{"formula": "triclinic Cs₂N₄NiO₁₂", "sg": "P1̄", "xc": "r2SCAN+U", "occupation n_2p per O atom": 4.5, "centroid of the occupied O 2p PDOS (E_VBM = 0) [eV]": -3.51}
{"formula": "monoclinic Ag₂CaF₈", "sg": "C2/c", "xc": "r2SCAN meta-GGA", "occupation n_4d per Ag atom": 8.9, "centroid of the occupied Ag 4d PDOS (E_VBM = 0) [eV]": -2.96, "occupation n_2p per F atom": 5.6, "centroid of the occupied F 2p PDOS (E_VBM = 0) [eV]": -2.11}
{"formula": "tetragonal As₃LaPd₄", "sg": "P4/mmm", "xc": "r2SCAN meta-GGA", "occupation n_5d per La atom": 2.1, "centre of gravity of the occupied La 5d states with respect to the Fermi energy [eV]": -2.90, "occupation n_4f per La atom": 0.2, "centre of gravity of the occupied La 4f states with respect to the Fermi energy [eV]": -2.15, "occupation n_4d per Pd atom": 9.2, "centre of gravity of the occupied Pd 4d states with respect to the Fermi energy [eV]": -3.25}
{"formula": "hexagonal AlNiYb", "sg": "P6̄2m", "xc": "r2SCAN meta-GGA", "occupation n_3p per Al atom": 2.1, "centre of gravity of the occupied Al 3p states with respect to the Fermi energy [eV]": -2.77}